Fm-3m Ag(110) on P21/c LaTaO4(100) by r2SCAN+rVV10 → shortest distance across 2.29 Å, interface dipole 0.935 eV
β-As2Te3 in #166 by r2SCAN+rVV10 → energy above hull 17 meV/atom, cohesive energy 2.72 eV/atom, density 6.24 g/cm³, formation energy with spin-orbit coupling 0.013 eV/atom; vs experimental value: As2Te3 (C2/m): cohesive energy = 2.64 eV per atom (heats of formation); As2Te3 (monoclinic, C2/m): density = 6.25 g/cm³, formation enthalpy = -37.7 kJ/mol (298.15 K)
Bi3AsS6 in Cmc21 by r2SCAN+rVV10 and r2SCAN → hole Frohlich coupling 1.87, hole polaron binding 52 meV, hole polaron mass 2.2 m_e, mean longitudinal polar phonon 27 meV
Mg2CrTi3S8 in #166 by r2SCAN → mean Bader charge (Mg) 1.67 e, mean Bader charge (Cr) 1.41 e, mean Bader charge (Ti) 1.76 e, mean Bader charge (S) -1.25 e